1. 4M-YSeF, chlorine replacing selenium (ClSe), 2e site (0.16, 0.25, 0.99): r2SCAN with HSE06 band edges (remark: further charges may be stable) number of unpaired electrons per defect of charge +1 0.00, number of unpaired electrons per defect of charge 0 1
2. Ag3NbS4 (P-43m), Nb on Ag's site: r2SCAN+rVV10 with HSE06 band edges number of unpaired electrons per defect of charge +1 1, number of unpaired electrons per defect of charge 0 0.00, number of unpaired electrons per defect of charge -1 1
3. MgCd4Te5 (I-4m2, no. 119), iron replacing magnesium (FeMg): r2SCAN+rVV10 with HSE06 band edges number of unpaired electrons per defect of charge +1 5, number of unpaired electrons per defect of charge 0 4, number of unpaired electrons per defect of charge -1 3
4. RuAsTe (P21/c, no. 14), antimony replacing tellurium (SbTe): r2SCAN with HSE06 band edges number of unpaired electrons per defect of charge 0 1, number of unpaired electrons per defect of charge -1 0.00
5. rocksalt CaO, nitrogen replacing oxygen (NO): r2SCAN with HSE06 band edges number of unpaired electrons per defect of charge +1 2, number of unpaired electrons per defect of charge 0 1, number of unpaired electrons per defect of charge -1 0.00
6. AgSnO(PO4) (C2/c, no. 15), interstitial hydrogen atom (H_i): r2SCAN with HSE06 band edges (remark: further charges may be stable) number of unpaired electrons per defect of charge +1 0.00, number of unpaired electrons per defect of charge 0 1
7. MgZnSe2 (Cm, no. 8), zinc vacancy (VZn), position 2a, x/a = 0.75, y/b = 0, z/c = 0.25: r2SCAN+rVV10 with HSE06 band edges number of unpaired electrons per defect of charge +2 0.00, number of unpaired electrons per defect of charge -1 1, number of unpaired electrons per defect of charge -2 0.00
8. Ba5SnTe6 (C2/m, no. 12), tin antisite on the barium site (SnBa), 4g site at (0, 0.33, 0): r2SCAN+rVV10 with HSE06 band edges (remark: further charges may be stable) number of unpaired electrons per defect of charge +1 1, number of unpaired electrons per defect of charge 0 0.00
9. sapphire (Al2O3), phosphorus replacing aluminum (PAl): r2SCAN with HSE06 band edges (remark: further charges may be stable) number of unpaired electrons per defect of charge +2 0.00, number of unpaired electrons per defect of charge 0 0.00, number of unpaired electrons per defect of charge -1 1, number of unpaired electrons per defect of charge -2 0.00, number of unpaired electrons per defect of charge -4 0.00
10. monoclinic HfMo2O8 (C2/c, no. 15), nitrogen replacing oxygen (NO), crystallographic site 8f, atomic coordinates (0.13, 0.46, 0.66): r2SCAN with HSE06 band edges number of unpaired electrons per defect of charge +3 0.00, number of unpaired electrons per defect of charge +2 1, number of unpaired electrons per defect of charge +1 0.00, number of unpaired electrons per defect of charge -1 0.00
11. BaGa2Si2O8 (C2/c, no. 15), silicon vacancy (VSi), crystallographic site 8f, atomic coordinates (0.08, 0.36, 0.52): r2SCAN with HSE06 band edges (remark: further charges may be stable) number of unpaired electrons per defect of charge +2 0.00, number of unpaired electrons per defect of charge +1 1, number of unpaired electrons per defect of charge 0 0.00, number of unpaired electrons per defect of charge -2 0.00, number of unpaired electrons per defect of charge -4 0.00
12. ZnAl2S4 (Fd-3m, no. 227), silicon replacing aluminum (SiAl): r2SCAN with HSE06 band edges number of unpaired electrons per defect of charge +1 0.00, number of unpaired electrons per defect of charge 0 1, number of unpaired electrons per defect of charge -1 0.00